DFT results

compound; symmetry; case; functional; remark; E_surf [J m⁻²]
Mg2PbS3; P-3m1; (11-20) surface, 9.5 Å film; r2SCAN+D3(BJ); doubtful: it includes the strain energy of another functional's geometry; 0.90
Pt7Ca8CF48; R-3, #148; (01-12) face; r2SCAN meta-GGA; -; 0.08